Calculated properties

AuCa$_{3}$Sr in Pm-3m by r²SCAN → Sr-site V$_{zz}$ 0.00 ×10²¹ V/m², Au-site V$_{zz}$ 0.00 ×10²¹ V/m²
PrFe4Sb12 in Im-3 by r²SCAN → Pr-site V$_{zz}$ 0.00 ×10²¹ V/m², Fe-site V$_{zz}$ 4.65 ×10²¹ V/m², η$_{Q}$(Fe) 0.00, Sb-site V$_{zz}$ -17.6 ×10²¹ V/m², η$_{Q}$(Sb) 0.45, absolute value of eQV_zz/h at the antimony nucleus 230 MHz
Ti6GeC3 in P21/m by r²SCAN → Ge-site V$_{zz}$ 14.4 ×10²¹ V/m², η$_{Q}$(Ge) 0.39, absolute value of eQV_zz/h at the germanium nucleus 68.4 MHz, position of the highest-frequency peak in the germanium NQR spectrum 11.3 MHz
AgCl$_{6}$LiMn in P-31c by r2SCAN+U → Mn-site V$_{zz}$ -0.114 ×10²¹ V/m², η$_{Q}$(Mn) 0.00, absolute value of eQV_zz/h at the manganese nucleus 0.909 MHz, position of the highest-frequency peak in the manganese NQR spectrum 0.273 MHz, Cl-site V$_{zz}$ 19.4 ×10²¹ V/m², η$_{Q}$(Cl) 0.43
In$_{5}$LaRh in P4/mmm by r²SCAN → La-site V$_{zz}$ -0.35 ×10²¹ V/m², η$_{Q}$(La) 0.00, absolute value of eQV_zz/h at the lanthanum nucleus 1.75 MHz, position of the highest-frequency peak in the lanthanum NQR spectrum 0.375 MHz, Rh-site V$_{zz}$ -0.96 ×10²¹ V/m², η$_{Q}$(Rh) 0.00
AlNbNi$_{4}$ in C2/m by r²SCAN → Nb-site V$_{zz}$ 1.49 ×10²¹ V/m², η$_{Q}$(Nb) 0.67, absolute value of eQV_zz/h at the niobium nucleus 11.5 MHz, position of the highest-frequency peak in the niobium NQR spectrum 1.84 MHz, Al-site V$_{zz}$ -0.52 ×10²¹ V/m², η$_{Q}$(Al) 0.61
AlB$_{3}$Sc in Cmcm by r²SCAN → Sc-site V$_{zz}$ -1.29 ×10²¹ V/m², η$_{Q}$(Sc) 0.23, absolute value of eQV_zz/h at the scandium nucleus 6.84 MHz, position of the highest-frequency peak in the scandium NQR spectrum 1.46 MHz, Al-site V$_{zz}$ -3.18 ×10²¹ V/m², η$_{Q}$(Al) 0.12
Au2SeBr3 in P-1 by r2SCAN+rVV10 → Se-site V$_{zz}$ -35.0 ×10²¹ V/m², η$_{Q}$(Se) 0.62
Cs$_{2}$SnTe$_{4}$Th in P2/m by r2SCAN+rVV10 → Th-site V$_{zz}$ -13.9 ×10²¹ V/m², η$_{Q}$(Th) 0.67, absolute value of eQV_zz/h at the thorium nucleus 1048 MHz, position of the highest-frequency peak in the thorium NQR spectrum 293 MHz, Sn-site V$_{zz}$ 3.54 ×10²¹ V/m², η$_{Q}$(Sn) 0.03
Ag$_{2}$Ba$_{5}$F$_{12}$ in C2/m by r²SCAN → Ag-site V$_{zz}$ -5.96 ×10²¹ V/m², η$_{Q}$(Ag) 0.24
Au$_{7}$Pd$_{5}$Sr in Imm2 by r²SCAN → Sr-site V$_{zz}$ 1.31 ×10²¹ V/m², η$_{Q}$(Sr) 0.17, absolute value of eQV_zz/h at the strontium nucleus 9.64 MHz, position of the highest-frequency peak in the strontium NQR spectrum 1.60 MHz
Ag$_{3}$Mg$_{2}$O$_{12}$P$_{3}$ in C2/c by r²SCAN → Mg-site V$_{zz}$ -0.86 ×10²¹ V/m², η$_{Q}$(Mg) 0.24, absolute value of eQV_zz/h at the magnesium nucleus 4.14 MHz, position of the highest-frequency peak in the magnesium NQR spectrum 1.23 MHz
Al$_{3}$NbRh$_{2}$ in P4/mmm by r²SCAN → Nb-site V$_{zz}$ 6.90 ×10²¹ V/m², η$_{Q}$(Nb) 0.00, absolute value of eQV_zz/h at the niobium nucleus 53.4 MHz, position of the highest-frequency peak in the niobium NQR spectrum 8.90 MHz, Rh-site V$_{zz}$ 2.98 ×10²¹ V/m², η$_{Q}$(Rh) 0.00
SrTe$_{2}$Y in R-3m by r2SCAN+rVV10 → Te-site V$_{zz}$ -0.19 ×10²¹ V/m², η$_{Q}$(Te) 0.00
Al$_{3}$Cu$_{2}$Hf$_{3}$ in Cmcm by r²SCAN → Cu-site V$_{zz}$ 2.80 ×10²¹ V/m², η$_{Q}$(Cu) 0.01, absolute value of eQV_zz/h at the copper nucleus 14.9 MHz, position of the highest-frequency peak in the copper NQR spectrum 7.45 MHz
CaAgSb in Pnma by r²SCAN → Sb-site V$_{zz}$ 15.7 ×10²¹ V/m², η$_{Q}$(Sb) 0.62, absolute value of eQV_zz/h at the antimony nucleus 207 MHz, position of the highest-frequency peak in the antimony NQR spectrum 58.2 MHz
AlMn$_{2}$Ni$_{9}$ in P4/mmm by r²SCAN → Mn-site V$_{zz}$ 0.06 ×10²¹ V/m², η$_{Q}$(Mn) 0.00, absolute value of eQV_zz/h at the manganese nucleus 0.474 MHz, position of the highest-frequency peak in the manganese NQR spectrum 0.142 MHz, Al-site V$_{zz}$ -0.08 ×10²¹ V/m², η$_{Q}$(Al) 0.00
Co$_{2}$LaY$_{3}$ in C2/m by r²SCAN → La-site V$_{zz}$ 12.8 ×10²¹ V/m², η$_{Q}$(La) 0.79, absolute value of eQV_zz/h at the lanthanum nucleus 64.0 MHz, position of the highest-frequency peak in the lanthanum NQR spectrum 12.8 MHz
Cr$_{2}$CuMn$_{3}$O$_{24}$P$_{6}$ in P1 by r2SCAN+U → Cu-site V$_{zz}$ 27.5 ×10²¹ V/m², η$_{Q}$(Cu) 0.53, absolute value of eQV_zz/h at the copper nucleus 147 MHz, position of the highest-frequency peak in the copper NQR spectrum 76.6 MHz
GeTa$_{2}$ in I4/mcm by r²SCAN → Ta-site V$_{zz}$ 12.7 ×10²¹ V/m², η$_{Q}$(Ta) 0.95, absolute value of eQV_zz/h at the tantalum nucleus 972 MHz, position of the highest-frequency peak in the tantalum NQR spectrum 188 MHz, Ge-site V$_{zz}$ 12.3 ×10²¹ V/m², η$_{Q}$(Ge) 0.00
NiScZn$_{5}$ in P4/mmm by r²SCAN → Sc-site V$_{zz}$ -1.38 ×10²¹ V/m², η$_{Q}$(Sc) 0.00, absolute value of eQV_zz/h at the scandium nucleus 7.36 MHz, position of the highest-frequency peak in the scandium NQR spectrum 1.58 MHz, Ni-site V$_{zz}$ -0.37 ×10²¹ V/m², η$_{Q}$(Ni) 0.00
EuMg$_{3}$N$_{4}$Si in I4$_{1}$/a by r²SCAN → Eu-site V$_{zz}$ 17.2 ×10²¹ V/m², η$_{Q}$(Eu) 0.82, absolute value of eQV_zz/h at the europium nucleus 376 MHz, position of the highest-frequency peak in the europium NQR spectrum 102 MHz, Si-site V$_{zz}$ 1.26 ×10²¹ V/m², η$_{Q}$(Si) 0.88
MnNa$_{4}$Np$_{3}$Se$_{8}$ in R-3m by r2SCAN+rVV10 → Mn-site V$_{zz}$ 0.24 ×10²¹ V/m², η$_{Q}$(Mn) 0.06, absolute value of eQV_zz/h at the manganese nucleus 1.90 MHz, position of the highest-frequency peak in the manganese NQR spectrum 0.569 MHz
C$_{10}$H$_{10}$CdCl$_{2}$N$_{2}$S$_{2}$ in Fdd2 by r2SCAN+rVV10 → N-site V$_{zz}$ -2.80 ×10²¹ V/m², η$_{Q}$(N) 0.95, absolute value of eQV_zz/h at the nitrogen nucleus 1.39 MHz, position of the highest-frequency peak in the nitrogen NQR spectrum 1.37 MHz, Cd-site V$_{zz}$ -5.65 ×10²¹ V/m², η$_{Q}$(Cd) 0.66